Calculated properties

| compound | space group | theory | remark | result |
|---|---|---|---|---|
| orthorhombic Al5Pt2La | Immm, #71 | r²SCAN | - | volume of the conventional unit cell (16 atoms) 298.9 Å³ |
| MgMo2Si2 | P4/mbm | HISS+SOC | - | volume of the conventional unit cell (Z = 2) 141.4 Å³; volume per atom 14.14 Å³ |
| orthorhombic AlPSe2S2 | P222, #16 | r2SCAN+rVV10 | - | volume of the conventional unit cell (12 atoms) 324.6 Å³ |
| orthorhombic KBSe2 | Fddd, #70 | r2SCAN+rVV10 | - | volume of the conventional unit cell (Z = 16) 1580 Å³ |
| FeNi4 | Immm | HSE | - | volume of the conventional unit cell 113.2 Å³; number of formula units Z 2 |
| Ba2GdSbO6 | Fm-3m | MACE-MPA-0 (machine-learned potential) | - | volume of the conventional unit cell 630.3 Å³; number of atoms in the cell 40 |
| monoclinic SnMg2SiN4 | Pc, #7 | r²SCAN | - | volume of the conventional unit cell 194.6 Å³; number of formula units Z 2 |
| α-CoI2 | - | vdW-DF-cx | - | volume of the conventional unit cell (3 atoms) 78.00 Å³ |
| monoclinic Mn2SrF6 | C2/m, #12 | HSE | not the ground state | volume of the conventional unit cell 288.4 Å³; number of formula units Z 2 |
| SbNO | Cc | GGA-PBEsol | - | volume of the conventional unit cell 241.1 Å³; number of formula units Z 4 |
| hcp Ca | P63/mmc | PET-MAD-S 1.6 (machine-learned potential) | - | volume of the conventional unit cell (2 atoms) 87.00 Å³ |
| monoclinic C4H7O3N | Pc, #7 | r2SCAN+rVV10 | - | volume of the conventional unit cell (30 atoms) 268.2 Å³ |
| tetragonal Hf2N2O | I4/mmm, #139 | GGA-PBEsol | - | volume of the conventional unit cell 171.0 Å³; number of atoms in the cell 10 |
| cubic HgAuP | F-43m, #216 | r2SCAN+rVV10 | - | volume of the conventional unit cell (12 atoms) 243.0 Å³; volume per atom 20.25 Å³ |
| orthorhombic Bi2Sr2S7 | Imma, #74 | r²SCAN | - | volume of the conventional unit cell 1173 Å³; number of atoms in the cell 44 |
| SnGe5Pb2 | Cmm2 | DFT-LDA | - | volume of the conventional unit cell (16 atoms) 428.8 Å³ |
| tetragonal Hg3BeTe4 | P-4m2, #115 | N12 | - | volume of the conventional unit cell (Z = 1) 253.7 Å³; volume per atom 31.71 Å³ |
| tetragonal Cu4BaSbAs2 | P4/mmm, #123 | r²SCAN | - | volume of the conventional unit cell 159.9 Å³; number of formula units Z 1 |
| Ca2TaN3 | Cmc21 | r²SCAN | - | volume of the conventional unit cell (Z = 4) 389.0 Å³ |
| CaPt2 | P63/mmc | GGA-PBEsol | - | volume of the conventional unit cell (12 atoms) 220.6 Å³ |
| monoclinic GeBiTe2 | C2/m, #12 | GGA-PBE | doubtful | volume of the conventional unit cell (Z = 8) 994.6 Å³; volume per atom 31.08 Å³ |
| trigonal Be2MgP2 | P-3m1, #164 | PET-OMAD-S (machine-learned potential) | - | volume of the conventional unit cell (Z = 1) 70.47 Å³; volume per atom 14.09 Å³ |
| monoclinic SiGe3 | Cm, #8 | MACE-MPA-0 (machine-learned potential) | - | volume of the conventional unit cell 378.4 Å³; number of atoms in the cell 16 |
| monoclinic Ge4Si3C | Cm, #8 | r²SCAN | - | volume of the conventional unit cell 298.7 Å³; number of formula units Z 2; volume per atom 18.67 Å³ |
| Co4Ni5PtCu2 | I4/mmm | GGA-PBEsol | - | volume of the conventional unit cell 263.5 Å³; number of formula units Z 2 |
| Rb2K2SrCa3Sb4 | Fmm2 | r²SCAN | - | volume of the conventional unit cell 1990 Å³; number of formula units Z 4; volume per atom 41.45 Å³ |
| cubic Cu3Ni | Pm-3m, #221 | DFT-LDA | - | volume of the conventional unit cell 42.72 Å³; number of formula units Z 1; volume per atom 10.68 Å³ |
| rhombohedral Ga5N2As2Sb | R3m, #160 | DFT-LDA | - | volume of the conventional unit cell (hexagonal axes, Z = 3) 557.1 Å³ |
| Ni2Cu5 | Immm | EAM (force field) | - | volume of the conventional unit cell (14 atoms) 162.0 Å³ |
| In2AsSb | P-4m2 | GGA-PBEsol | - | volume of the conventional unit cell 125.4 Å³; number of atoms in the cell 4 |
| tetragonal HfZrO4 | P-4m2, #115 | RPBE | - | volume of the conventional unit cell 70.31 Å³; number of formula units Z 1 |
| NaAlS2 | R-3m | PET-OMat-S (machine-learned potential) | - | volume of the conventional unit cell (hexagonal axes) 262.2 Å³; number of formula units Z 3; volume per atom 21.85 Å³ |